formula, space group, functional, result
GaPt2Ca, R-3m, DFT (r2SCAN), conventional cell volume (hexagonal axes) 651.2 Å³; number of formula units Z 9
TaMoS4, P-3m1, PBE+D3(BJ), cell volume 216.6 Å³; number of formula units Z 2
KI2O5F, Pc, DFT (r2SCAN), conventional cell volume (Z = 2) 337.7 Å³; volume per atom 18.76 Å³
TiW4N5, P-6m2, hybrid DFT (HSE06), unit-cell volume (Z = 1) 99.14 Å³
Zn2Cu4Ca3, C2/m, DFT (r2SCAN), unit cell volume (18 atoms) 353.5 Å³; volume per atom 19.64 Å³
ZnCdMgAs2, I4_1/acd, r2SCAN+rVV10, unit cell volume (160 atoms) 3675 Å³
AuLa, Cmcm, PET-OMat-S (machine-learned potential), unit cell volume 223.5 Å³; number of formula units Z 4
Fe2LiSbO6, Pnn2, r2SCAN+U, cell volume (20 atoms) 212.4 Å³; volume per atom 10.62 Å³
NbLuO4, I4_1/amd, SevenNet-l3i5+D3(BJ) (machine-learned potential), unit cell volume 337.2 Å³; number of formula units Z 4
SnYSr2N3, I-42m, DFT (r2SCAN), volume of the conventional unit cell 1087 Å³; number of formula units Z 8
PdSr, P6_3/mmc, DFT (r2SCAN), cell volume V (Z = 2) 112.2 Å³
SnPbO4, P2/c, DFT (r2SCAN), unit cell volume (Z = 2) 153.6 Å³; volume per atom 12.80 Å³
In2Nb5Ti, I4/mmm, DFT (PBEsol), volume of the conventional unit cell 290.1 Å³; number of atoms in the cell 16
PtRu2Sc3, P4/mmm, r2SCAN+rVV10, unit cell volume 98.93 Å³; number of formula units Z 1; volume per atom 16.49 Å³
Pt2RuMo3Si3, P3m1, DFT (PBE), volume of the conventional unit cell (Z = 1) 151.7 Å³
Al3CuCo3Ag, P4mm, DFT (PBEsol), conventional cell volume 102.3 Å³; number of formula units Z 1
NaBH3, C2/c, DFT (r2SCAN), conventional cell volume 378.4 Å³; number of atoms in the cell 40
PdRhTa2, P4/mmm, DFT (LDA), volume of the conventional unit cell 60.93 Å³; number of atoms in the cell 4; volume per atom 15.23 Å³
HgGa2S2Se2, C2, PET-OMat-S (machine-learned potential), unit-cell volume 356.3 Å³; number of formula units Z 2; volume per atom 25.45 Å³
IrBaP, P2_13, r2SCAN+rVV10, cell volume (Z = 4) 271.4 Å³
Ge4ScBi3Te10, Pm, PET-OMAD-S (machine-learned potential), volume of the conventional unit cell (Z = 1) 549.9 Å³
FePtPdCu, F222, PET-OMat-S (machine-learned potential), cell volume (Z = 4) 222.0 Å³
ScBi3S6, R-3, r2SCAN+rVV10, unit-cell volume (hexagonal axes) 1563 Å³; number of atoms in the cell 60
MoO2Br2, Fmm2, r2SCAN+rVV10, unit cell volume (20 atoms) 448.0 Å³